{"formula": "HP2-silicon disulfide", "sg": "P2₁/c, no. 14", "case": "Si-on-S antisite (SiS), on the 4e position, fractional coordinates 0.41, 0.14, 0.58", "xc": "r²SCAN with HSE06 band edges", "transition level ε(2+/1+) measured from the VBM [eV]": 0.91, "transition level ε(2+/1+) measured down from the CBM [eV]": 2.95, "transition level ε(1+/0) measured from the VBM [eV]": 1.29, "transition level ε(1+/0) measured down from the CBM [eV]": 2.57, "transition level ε(0/1−) measured from the VBM [eV]": 2.73, "transition level ε(0/1−) measured down from the CBM [eV]": 1.13}
{"formula": "K₃Sn₅Cl₃F₁₀", "sg": "Cmcm, no. 63", "xc": "HSE06", "calculated monolayer bandgap Eg [eV]": 4.18}
{"formula": "cristobalite-like boron phosphate", "case": "(100) facet", "xc": "r²SCAN+rVV10", "surface energy σ [J/m^2]": 0.97}
{"formula": "Ba₆O₅F", "sg": "C2/m, no. 12", "xc": "HSE06", "remark": "doubtful: it includes the strain energy of another functional's geometry", "ΔHf [eV per atom]": -2.59}
{"formula": "BaCuTe2", "sg": "P4/nmm", "case": "-0.5% biaxial strain in the (001) plane", "xc": "r2SCAN", "volume [Å^3/atom]": 30.9}
{"formula": "Rb2CaZn2Se4", "sg": "C2/m", "case": "neutral Ca vacancy, 36-atom cell", "xc": "HSE06", "calculated largest eigenvalue gap in the neighborhood of the Fermi level [eV]": 2.120, "calculated ε(lowest unoccupied) − ε(highest occupied) [eV]": 0.185, "cell spin magnetic moment [Bohr magnetons]": 2, "highest spin magnetic moment among all atomic sites [Bohr magnetons]": 0.287}
{"formula": "ZnTi₂Se₄", "sg": "Fd3̄m, no. 227", "xc": "r2SCAN", "N(EF) [per eV per atom]": 0.44}
{"formula": "SrBiCuS₃", "sg": "Pnma, no. 62", "xc": "r2SCAN", "energy above the hull (EAH) [meV/atom]": 0.0, "cohesive energy [eV per atom]": 3.87, "ρ_calc [g/cm3]": 5.62, "DFT+SOC formation energy [eV per atom]": -1.015}